Computed values

Task: estimate the rVV10 result for a sheet of Mo3S2SeTe3 in Cm, #8 (number of layers: 1).
Answer: cleavage energy Ecl 0.48 J/m^2

Q: What does DFT (LDA) give for a sheet of Ge3Te4 in R-3m, #166 (2 monolayers) (remark: doubtful)?
A: The cleavage energy Ecl is 0.36 J/m^2.

Q: What does r²SCAN+rVV10 give for a sheet of MoSeTe in Imm2, #44 (number of layers: 1)?
A: The cleavage energy Ecl is 0.36 J/m^2.

Q: What does HSE06+D3 give for a sheet of Ca2CdI6 in C2/m (2 layers)?
A: The cleavage energy Ecl is 0.12 J/m^2.

Q: What does HSE06+D3 give for a sheet of Hf2S3Se in Pm, #6 (4 monolayers)?
A: The cleavage energy Ecl is 0.26 J/m^2.

Task: estimate the r²SCAN+D3(BJ) result for a sheet of Bi2Sb4SeTe8 in Cm, #8 (2 monolayers).
Answer: cleavage energy Ecl 0.33 J/m^2

Q: What does r²SCAN+D3(BJ) give for a sheet of aluminium oxychloride in Pca21, #29 (2 monolayers)?
A: The cleavage energy Ecl is 0.18 J/m^2.

Task: estimate the rVV10 result for a sheet of NbSe2Cl2 in P-1, #2 (2 monolayers).
Answer: cleavage energy Ecl 0.33 J/m^2

Q: What does PET-MAD-S 1.6+D3(BJ) (machine-learned potential) give for a sheet of Mg2BrI3 in Pm (3 layers)?
A: The cleavage energy Ecl is 0.21 J/m^2.

Task: estimate the r²SCAN+D3(BJ) result for a sheet of hafnium pentatelluride in Cm, #8 (number of layers: 1).
Answer: cleavage energy Ecl 0.31 J/m^2

Q: What does rVV10 give for a sheet of WSTe in Pm, #6 (number of layers: 1)?
A: The cleavage energy Ecl is 0.46 J/m^2.

Q: What does r²SCAN+D3(BJ) give for a sheet of TiSe2 in R-3m (2 layers)?
A: The cleavage energy Ecl is 0.40 J/m^2.

Task: estimate the rVV10 result for a sheet of Ge2PtS2Te2 in C2/m, #12 (number of layers: 1).
Answer: cleavage energy Ecl 0.45 J/m^2

Q: What does r²SCAN+D3(BJ) give for a sheet of Pt3TeS2Se3 in Cm (1 layer)?
A: The cleavage energy Ecl is 0.42 J/m^2.

Q: What does r²SCAN+D3(BJ) give for a sheet of AlGeTe3 in P-31m, #162 (2 monolayers)?
A: The cleavage energy Ecl is 0.28 J/m^2.

Q: What does HSE06+D3 give for a sheet of bismuth selenoiodide in P21/m, #11 (2 monolayers)?
A: The cleavage energy Ecl is 0.16 J/m^2.

Q: What does rev-vdW-DF2 give for a sheet of PbO in Pnma (4 layers)?
A: The cleavage energy Ecl is 0.29 J/m^2.

Task: estimate the BEEF-vdW result for a sheet of Pt4SSe4Te3 in Pm, #6 (number of layers: 1).
Answer: cleavage energy Ecl 0.23 J/m^2

Q: What does optPBE-vdW give for a sheet of titanium disulfide in P63mc, #186 (5 monolayers)?
A: The cleavage energy Ecl is 0.36 J/m^2.

Task: estimate the PET-OMat-S+D3(BJ) (machine-learned potential) result for a sheet of Ga6Te3SeS2 in Cm, #8 (2 monolayers).
Answer: cleavage energy Ecl 0.27 J/m^2

Q: What does r²SCAN+D3(BJ) give for a sheet of Zr3TaS8 (zirconium tantalum sulfide) in R-3m, #166 (number of layers: 1)?
A: The cleavage energy Ecl is 0.35 J/m^2.

Task: estimate the r²SCAN+rVV10 result for a sheet of CaSb2O4 in C2/m, #12 (2 monolayers).
Answer: cleavage energy Ecl 0.32 J/m^2

Q: What does LDA+SOC give for a sheet of AlSiTe in R-3m, #166 (number of layers: 1)?
A: The cleavage energy Ecl is 0.15 J/m^2.

Task: estimate the rev-vdW-DF2 result for a sheet of InSiS3 in P-31m, #162 (3 monolayers).
Answer: cleavage energy Ecl 0.29 J/m^2